Simulation summary

Task: estimate the r2SCAN result for WFe4Al5 [P4/mmm].
Answer: unscreened plasma energy of free electrons 3.24 eV, least unscreened plasma energy over polarisations 2.72 eV, lowest plasmon 18.69 eV, plasmonic quality −ε1/ε2 at 633 nm 0.01, sunlight absorbed by an opaque piece 41 % and daylight through a 10 nm film 22 %

Q: What does r2SCAN+U give for RbCaVF6 [Imma]?
A: The nearest neighbours (V–F) is 1.91 Å, the nearest neighbours (Ca–F) is 2.20 Å and the nearest neighbours (Rb–F) is 2.91 Å.

Task: estimate the rVV10 result for Mo3S4Se2 [No. 156].
Answer: density of states within about 0.2 eV of the Fermi level 0.490 states/eV per atom

Task: estimate the LDA result for aluminum at the germanium position (site 2 of 3) in Y2AgNi3Ge4 [No. 21] (1 out of 12) (remark: doubtful: it includes the strain energy of another functional's geometry).
Answer: substitution energy -0.13 eV